First-principles data

crystal	space group	method	colour parameter L*	color coordinate a*	CIE b*	chroma (C*_ab)
tetragonal PtPdLaSi2	P4/nmm, No. 129	r2SCAN meta-GGA	73	1	6	6
tetragonal Cu5Pd2Rh	I4/mmm, No. 139	r2SCAN meta-GGA	83	0.00	4	4
orthorhombic Al3Pt4Sc2	Cmce, No. 64	r2SCAN meta-GGA	76	2	7	8
monoclinic Y4SbPSe2	P2/m, No. 10	r²SCAN+rVV10	56	-1	-8	8